HSE06 with spin–orbit coupling gives an InGaAs (50% In)/In<sub>0.125</sub>Al<sub>0.0625</sub>Ga<sub>0.8125</sub>As<sub>0.5</sub>Sb<sub>0.5</sub> heterostructure grown on InP(001) a CBO (In<sub>0.125</sub>Al<sub>0.0625</sub>Ga<sub>0.8125</sub>As<sub>0.5</sub>Sb<sub>0.5</sub> relative to In<sub>0.5</sub>Ga<sub>0.5</sub>As) of 0.463 eV, a VBO (In<sub>0.5</sub>Ga<sub>0.5</sub>As relative to In<sub>0.125</sub>Al<sub>0.0625</sub>Ga<sub>0.8125</sub>As<sub>0.5</sub>Sb<sub>0.5</sub>) of -0.370 eV, a theoretical E<sub>g</sub>(In<sub>0.5</sub>Ga<sub>0.5</sub>As) of 0.652 eV and a theoretical E<sub>g</sub>(In<sub>0.125</sub>Al<sub>0.0625</sub>Ga<sub>0.8125</sub>As<sub>0.5</sub>Sb<sub>0.5</sub>) of 0.745 eV.
HSE06 with spin–orbit coupling predicts that a GaAsP (12.5% P)/AlAsP (50% P) heterostructure grown on AlAs<sub>0.6875</sub>P<sub>0.3125</sub>(001) has a CBO (AlAs<sub>0.5</sub>P<sub>0.5</sub> relative to GaAs<sub>0.875</sub>P<sub>0.125</sub>) of -0.255 eV, a VBO (GaAs<sub>0.875</sub>P<sub>0.125</sub> relative to AlAs<sub>0.5</sub>P<sub>0.5</sub>) of 0.774 eV, a theoretical E<sub>g</sub>(GaAs<sub>0.875</sub>P<sub>0.125</sub>) of 1.49 eV and a theoretical E<sub>g</sub>(AlAs<sub>0.5</sub>P<sub>0.5</sub>) of 2.01 eV.
HSE06 with spin–orbit coupling predicts that an AlAsP (81.25% P)/aluminum phosphide heterostructure grown on GaP(001) has a CBO (AlP relative to AlAs<sub>0.1875</sub>P<sub>0.8125</sub>) of -0.002 eV, a VBO (AlAs<sub>0.1875</sub>P<sub>0.8125</sub> relative to AlP) of 0.177 eV, a theoretical E<sub>g</sub>(AlAs<sub>0.1875</sub>P<sub>0.8125</sub>) of 2.029 eV and a theoretical E<sub>g</sub>(AlP) of 2.204 eV.
HSE06 with spin–orbit coupling gives a SiGe (25% Ge)/SiGe (6.25% Ge) heterostructure grown on Si<sub>0.9375</sub>Ge<sub>0.0625</sub>(001) a CBO (Si<sub>0.9375</sub>Ge<sub>0.0625</sub> relative to Si<sub>0.75</sub>Ge<sub>0.25</sub>) of -0.068 eV, a VBO (Si<sub>0.75</sub>Ge<sub>0.25</sub> relative to Si<sub>0.9375</sub>Ge<sub>0.0625</sub>) of 0.198 eV, a theoretical E<sub>g</sub>(Si<sub>0.75</sub>Ge<sub>0.25</sub>) of 0.964 eV and a theoretical E<sub>g</sub>(Si<sub>0.9375</sub>Ge<sub>0.0625</sub>) of 1.094 eV.
HSE06 with spin–orbit coupling gives an AlGaN (43.75% Al)/AlGaN (62.5% Al) heterostructure grown on AlN(0001) a CBO (Al<sub>0.625</sub>Ga<sub>0.375</sub>N relative to Al<sub>0.4375</sub>Ga<sub>0.5625</sub>N) of 0.274 eV, a theoretical E<sub>g</sub>(Al<sub>0.4375</sub>Ga<sub>0.5625</sub>N) of 4.265 eV and a theoretical E<sub>g</sub>(Al<sub>0.625</sub>Ga<sub>0.375</sub>N) of 4.692 eV.
HSE06 with spin–orbit coupling gives an In<sub>0.875</sub>Ga<sub>0.125</sub>As<sub>0.125</sub>P<sub>0.875</sub>/indium arsenide heterostructure grown on InP(110) a CBO (InAs relative to In<sub>0.875</sub>Ga<sub>0.125</sub>As<sub>0.125</sub>P<sub>0.875</sub>) of -0.309 eV, a VBO (In<sub>0.875</sub>Ga<sub>0.125</sub>As<sub>0.125</sub>P<sub>0.875</sub> relative to InAs) of -0.539 eV, a theoretical E<sub>g</sub>(In<sub>0.875</sub>Ga<sub>0.125</sub>As<sub>0.125</sub>P<sub>0.875</sub>) of 1.223 eV and a theoretical E<sub>g</sub>(InAs) of 0.375 eV.
HSE06 with spin–orbit coupling gives an In<sub>0.5</sub>Al<sub>0.0625</sub>Ga<sub>0.4375</sub>As/In<sub>0.125</sub>Al<sub>0.75</sub>Ga<sub>0.125</sub>As<sub>0.5625</sub>Sb<sub>0.4375</sub> heterostructure grown on InP(001) a CBO (In<sub>0.125</sub>Al<sub>0.75</sub>Ga<sub>0.125</sub>As<sub>0.5625</sub>Sb<sub>0.4375</sub> relative to In<sub>0.5</sub>Al<sub>0.0625</sub>Ga<sub>0.4375</sub>As) of 0.890 eV, a VBO (In<sub>0.5</sub>Al<sub>0.0625</sub>Ga<sub>0.4375</sub>As relative to In<sub>0.125</sub>Al<sub>0.75</sub>Ga<sub>0.125</sub>As<sub>0.5625</sub>Sb<sub>0.4375</sub>) of -0.0968 eV, a theoretical E<sub>g</sub>(In<sub>0.5</sub>Al<sub>0.0625</sub>Ga<sub>0.4375</sub>As) of 0.742 eV and a theoretical E<sub>g</sub>(In<sub>0.125</sub>Al<sub>0.75</sub>Ga<sub>0.125</sub>As<sub>0.5625</sub>Sb<sub>0.4375</sub>) of 1.53 eV.
HSE06 with spin–orbit coupling gives an InGaSb (18.75% In)/In<sub>0.375</sub>Al<sub>0.625</sub>As<sub>0.5</sub>Sb<sub>0.5</sub> heterostructure grown on In<sub>0.25</sub>Al<sub>0.75</sub>Sb(001) a CBO (In<sub>0.375</sub>Al<sub>0.625</sub>As<sub>0.5</sub>Sb<sub>0.5</sub> relative to In<sub>0.1875</sub>Ga<sub>0.8125</sub>Sb) of 0.298 eV, a VBO (In<sub>0.1875</sub>Ga<sub>0.8125</sub>Sb relative to In<sub>0.375</sub>Al<sub>0.625</sub>As<sub>0.5</sub>Sb<sub>0.5</sub>) of 0.406 eV, a theoretical E<sub>g</sub>(In<sub>0.1875</sub>Ga<sub>0.8125</sub>Sb) of 0.232 eV and a theoretical E<sub>g</sub>(In<sub>0.375</sub>Al<sub>0.625</sub>As<sub>0.5</sub>Sb<sub>0.5</sub>) of 0.937 eV.
HSE06 with spin–orbit coupling predicts that Cd0.25Mg0.75S/Zn0.875Mg0.125Se on GaAs(001) has a CBO (Zn<sub>0.875</sub>Mg<sub>0.125</sub>Se relative to Cd<sub>0.25</sub>Mg<sub>0.75</sub>S) of -0.086 eV, a VBO (Cd<sub>0.25</sub>Mg<sub>0.75</sub>S relative to Zn<sub>0.875</sub>Mg<sub>0.125</sub>Se) of -1.201 eV, a theoretical E<sub>g</sub>(Cd<sub>0.25</sub>Mg<sub>0.75</sub>S) of 3.705 eV and a theoretical E<sub>g</sub>(Zn<sub>0.875</sub>Mg<sub>0.125</sub>Se) of 2.418 eV.
HSE06 with spin–orbit coupling predicts that an aluminum arsenide/AlAsP (12.5% P) heterostructure grown on GaAs(110) has a CBO (AlAs<sub>0.875</sub>P<sub>0.125</sub> relative to AlAs) of -0.039 eV, a VBO (AlAs relative to AlAs<sub>0.875</sub>P<sub>0.125</sub>) of 0.057 eV, a theoretical E<sub>g</sub>(AlAs) of 1.969 eV and a theoretical E<sub>g</sub>(AlAs<sub>0.875</sub>P<sub>0.125</sub>) of 1.987 eV.
HSE06 with spin–orbit coupling predicts that an InAlP (87.5% In)/InGaAs (62.5% In) heterostructure grown on InP(001) has a CBO (In<sub>0.625</sub>Ga<sub>0.375</sub>As relative to In<sub>0.875</sub>Al<sub>0.125</sub>P) of -0.544 eV, a VBO (In<sub>0.875</sub>Al<sub>0.125</sub>P relative to In<sub>0.625</sub>Ga<sub>0.375</sub>As) of -0.493 eV, a theoretical E<sub>g</sub>(In<sub>0.875</sub>Al<sub>0.125</sub>P) of 1.573 eV and a theoretical E<sub>g</sub>(In<sub>0.625</sub>Ga<sub>0.375</sub>As) of 0.536 eV.
HSE06 with spin–orbit coupling predicts that a GaAs<sub>0.125</sub>P<sub>0.4375</sub>Sb<sub>0.4375</sub>/cadmium sulfide heterostructure grown on InP(110) (remark: this method failed a lab check: barrier for electrons) has a CBO (CdS relative to GaAs<sub>0.125</sub>P<sub>0.4375</sub>Sb<sub>0.4375</sub>) of -0.443 eV.